Simulation summary

MoIr [Cmmm] | MS0 | electronic DOS in a window of about ±0.2 eV centered on the Fermi energy: 0.777 states/eV per atom | average band velocity magnitude at E_F: 4.134 10⁵ m/s
CoPt2Pd2 [I4/mmm, tetragonal], at 5 GPa | LDA | electronic DOS in a window of about ±0.2 eV centered on the Fermi energy: 1.296 states/eV per atom | spin polarization near E_F: -12.27 % | largest atomic spin magnetic moment: 1.957 Bohr magnetons